## gittinsite (ZrCaSi<sub>2</sub>O<sub>7</sub>), element: Ca
r2SCAN, harmonic results
one-dimensional root-mean-square displacement of calcium at 298 K from r2SCAN: 0.101 Å